Crystal; Symmetry; Theory; Result
HfRuIrZn; F4̄3m; DFT (r2SCAN); "states at Fermi level with spin-orbit coupling 0.71 per eV per atom; cohesive energy with spin-orbit coupling 5.61 eV/atom"
Pt3Sn; P63/mmc; DFT (r2SCAN); states at Fermi level with spin-orbit coupling 0.41 per eV per atom
PtAs2; Pnnm; DFT (r2SCAN); states at Fermi level with spin-orbit coupling 0.09 per eV per atom
Ca₂AgAu₃Sn₄; P4̄m2; DFT (r2SCAN); states at Fermi level with spin-orbit coupling 0.36 per eV per atom
Ca8PtAg2; Cm; DFT (r2SCAN); states at Fermi level with spin-orbit coupling 0.69 per eV per atom
Hg₃SbBr; R3̄c; r2SCAN+rVV10; states at Fermi level with spin-orbit coupling 0.22 per eV per atom
Sr₂Ir₄Sn₃Bi; P4̄m2; DFT (r2SCAN); states at Fermi level with spin-orbit coupling 0.48 per eV per atom
TaNb₂; I4/mmm; DFT (r2SCAN); "states at Fermi level with spin-orbit coupling 1.32 per eV per atom; cohesive energy with spin-orbit coupling 6.74 eV/atom"
Sn₃TeSe₆; P2₁/m; r2SCAN+rVV10; states at Fermi level with spin-orbit coupling 0.01 per eV per atom
Hf₂TaInC₂; P6₃/mmc; DFT (r2SCAN); states at Fermi level with spin-orbit coupling 0.22 per eV per atom
NiPdTaTe3; P21/m; r2SCAN+rVV10; states at Fermi level with spin-orbit coupling 0.38 per eV per atom
Y₄ZrIr₅; P4/mmm; DFT (r2SCAN); "states at Fermi level with spin-orbit coupling 0.40 per eV per atom; cohesive energy with spin-orbit coupling 6.24 eV/atom"
LaRhPtGe₂; P4/nmm; DFT (r2SCAN); states at Fermi level with spin-orbit coupling 0.39 per eV per atom
Y₂Pt₄Zn₅; Fmmm; DFT (r2SCAN); "states at Fermi level with spin-orbit coupling 0.30 per eV per atom; cohesive energy with spin-orbit coupling 4.06 eV/atom"
AgZn4Sn; F-43m; DFT (r2SCAN); states at Fermi level with spin-orbit coupling 0.27 per eV per atom
Hf2VPt; P4/mmm; DFT (r2SCAN); "states at Fermi level with spin-orbit coupling 0.68 per eV per atom; cohesive energy with spin-orbit coupling 6.06 eV/atom"
Co₃RuIr₁₂; P4/mmm; DFT (r2SCAN); "states at Fermi level with spin-orbit coupling 0.82 per eV per atom; cohesive energy with spin-orbit coupling 6.04 eV/atom"
Ta₃Cr₈Ga; P3m1; DFT (r2SCAN); states at Fermi level with spin-orbit coupling 0.52 per eV per atom
IrSb2; Pnnm; DFT (r2SCAN); states at Fermi level with spin-orbit coupling 0.30 per eV per atom
LaScPt₂Ga; I4̄m2; DFT (r2SCAN); states at Fermi level with spin-orbit coupling 0.75 per eV per atom
MnZnSn4; I4/mcm; DFT (r2SCAN); states at Fermi level with spin-orbit coupling 0.49 per eV per atom
BaPtIn2Ge; I4mm; DFT (r2SCAN); states at Fermi level with spin-orbit coupling 0.42 per eV per atom
Hf₃NiRhAuAl₃; P6̄; DFT (r2SCAN); states at Fermi level with spin-orbit coupling 0.22 per eV per atom
Ca₂RuIr₃Ga₄; P4̄m2; DFT (r2SCAN); states at Fermi level with spin-orbit coupling 0.47 per eV per atom